DFT results

formula; space group; functional; result; expt.
TaTiSiC3; P3m1; MACE-MPA-0 (machine-learned potential); "arithmetic mean of the Voigt and Reuss shear moduli 61.29 GPa; modulus of elasticity (Hill average) 162.7 GPa; elastic tensor component C11 252.8 GPa; elastic tensor component C12 124.6 GPa; elastic tensor component C13 87.27 GPa; elastic tensor component C33 305.4 GPa"; -
trigonal Zn₃SiO₂F₆; P3̄m1, #164; SevenNet-l3i5+D3(BJ) (machine-learned potential); "arithmetic mean of the Voigt and Reuss shear moduli 22.90 GPa; modulus of elasticity (Hill average) 58.94 GPa; elastic tensor component C11 91.05 GPa; elastic tensor component C12 47.88 GPa; elastic tensor component C13 25.71 GPa; elastic tensor component C33 55.84 GPa"; -
tetragonal Ni₃PtFe₂; P4/mmm, #123; PET-OMat-S (machine-learned potential); "arithmetic mean of the Voigt and Reuss shear moduli 78.74 GPa; modulus of elasticity (Hill average) 207.8 GPa; elastic tensor component C11 333.8 GPa; elastic tensor component C12 86.39 GPa; elastic tensor component C13 158.5 GPa; elastic tensor component C33 253.5 GPa"; -
SnSe; P-6m2; PET-OMat-S (machine-learned potential); "arithmetic mean of the Voigt and Reuss shear moduli 11.58 GPa; modulus of elasticity (Hill average) 31.82 GPa; elastic tensor component C11 44.12 GPa; elastic tensor component C12 35.10 GPa; elastic tensor component C13 33.84 GPa; elastic tensor component C33 113.3 GPa"; SnSe (α, Pnma): shear modulus 16 GPa, Young's modulus 39 GPa
orthorhombic Ti₂PbBaO₆; Pmm2, #25; PBEsol; "arithmetic mean of the Voigt and Reuss shear moduli 65.32 GPa; modulus of elasticity (Hill average) 162.9 GPa; Poisson's ratio from the Hill-averaged bulk and shear moduli 0.247; isotropic aggregate V_P 5.254 km/s; polycrystalline transverse sound velocity 3.045 km/s"; -
tetragonal Cu₄KAs₃; P4/mmm, #123; PET-OMat-S (machine-learned potential); "arithmetic mean of the Voigt and Reuss shear moduli 17.12 GPa; modulus of elasticity (Hill average) 45.10 GPa; elastic tensor component C11 75.47 GPa; elastic tensor component C12 24.69 GPa; elastic tensor component C13 31.80 GPa; elastic tensor component C33 47.98 GPa"; -
hexagonal GaLaIn; P6̄2m, #189; PET-OMAD-S (machine-learned potential); "arithmetic mean of the Voigt and Reuss shear moduli 24.77 GPa; modulus of elasticity (Hill average) 65.41 GPa; elastic tensor component C11 85.84 GPa; elastic tensor component C12 47.31 GPa; elastic tensor component C13 46.82 GPa; elastic tensor component C33 92.88 GPa"; -
rhombohedral VScB₂O₆; R3̄, #148; PET-OMat-S (machine-learned potential); "arithmetic mean of the Voigt and Reuss shear moduli 78.66 GPa; modulus of elasticity (Hill average) 203.9 GPa; elastic tensor component C11 332.4 GPa; elastic tensor component C12 135.9 GPa; elastic tensor component C13 102.4 GPa; elastic tensor component C33 207.7 GPa"; -
monoclinic ZnPbSSe; Cm, #8; MACE-MPA-0 (machine-learned potential); "arithmetic mean of the Voigt and Reuss shear moduli 10.21 GPa; modulus of elasticity (Hill average) 26.20 GPa; Poisson's ratio from the Hill-averaged bulk and shear moduli 0.283; isotropic aggregate V_P 2.409 km/s; polycrystalline transverse sound velocity 1.325 km/s; Debye characteristic temperature from elastic data 145.9 K"; -
tetragonal Cu₂TaMg; P4/mmm, #123; MACE-MPA-0 (machine-learned potential); "arithmetic mean of the Voigt and Reuss shear moduli 45.25 GPa; modulus of elasticity (Hill average) 119.7 GPa; elastic tensor component C11 156.1 GPa; elastic tensor component C12 80.84 GPa; elastic tensor component C13 99.13 GPa; elastic tensor component C33 139.8 GPa"; -
monoclinic Ag₅NaAs₂S₈; Pm, #6; PET-OMAD-S (machine-learned potential); "arithmetic mean of the Voigt and Reuss shear moduli 12.11 GPa; modulus of elasticity (Hill average) 33.46 GPa; highest Γ-point phonon frequency of the simulation cell 391.3 cm^-1; enthalpy of mixing ΔH_mix from the Pmn21 end members Ag₃AsS₄ and Na₃AsS₄ -4.173 meV/atom; Poisson's ratio from the Hill-averaged bulk and shear moduli 0.382; isotropic aggregate V_P 3.757 km/s"; -
monoclinic Ba₂SiS₄ (barium thiosilicate); P2₁/m, #11; SevenNet-l3i5 (machine-learned potential); "arithmetic mean of the Voigt and Reuss shear moduli 11.03 GPa; modulus of elasticity (Hill average) 28.28 GPa; Poisson's ratio from the Hill-averaged bulk and shear moduli 0.281; isotropic aggregate V_P 3.177 km/s; polycrystalline transverse sound velocity 1.752 km/s; Debye characteristic temperature from elastic data 190.4 K"; -
monoclinic CdZn₂MgTeSSe₂; Pm, #6; PET-MAD-S 1.6+D3(BJ) (machine-learned potential); "arithmetic mean of the Voigt and Reuss shear moduli 21.43 GPa; modulus of elasticity (Hill average) 56.84 GPa; highest Γ-point phonon frequency of the simulation cell 314.6 cm^-1; enthalpy of mixing ΔH_mix from the Pm end members MgZn₂CdS₂Se₂ and MgZn₂CdTe₂Se₂ 18.99 meV/atom; Poisson's ratio from the Hill-averaged bulk and shear moduli 0.326; isotropic aggregate V_P 4.154 km/s"; -
MnNi5; Cmmm; MACE-MPA-0 (machine-learned potential); "arithmetic mean of the Voigt and Reuss shear moduli 91.13 GPa; modulus of elasticity (Hill average) 234.6 GPa; Poisson's ratio from the Hill-averaged bulk and shear moduli 0.287; isotropic aggregate V_P 5.970 km/s; polycrystalline transverse sound velocity 3.262 km/s; Debye characteristic temperature from elastic data 483.2 K"; -
monoclinic Si₂S₃O; C2, #5; r²SCAN; "arithmetic mean of the Voigt and Reuss shear moduli 26.30 GPa; modulus of elasticity (Hill average) 62.21 GPa; enthalpy of mixing ΔH_mix from the I4̄2d end members SiS₂ and SiO₂ 72.55 meV/atom; Poisson's ratio from the Hill-averaged bulk and shear moduli 0.183; isotropic aggregate V_P 5.469 km/s; polycrystalline transverse sound velocity 3.407 km/s"; -
CaRuZn; Imma; PET-OMAD-S (machine-learned potential); "arithmetic mean of the Voigt and Reuss shear moduli 46.68 GPa; modulus of elasticity (Hill average) 121.3 GPa; Poisson's ratio from the Hill-averaged bulk and shear moduli 0.299; isotropic aggregate V_P 4.993 km/s; polycrystalline transverse sound velocity 2.675 km/s; Debye characteristic temperature from elastic data 342.4 K"; -